Computed values

barium thulium oxide Ba₃Tm₂O₆ (space group R3) by r2SCAN -> cell volume (hexagonal axes) 596.0 Å³, number of atoms in the cell 33
InAl3O6 (space group R3) by LDA -> cell volume (hexagonal axes) 277.9 Å³, number of formula units Z 3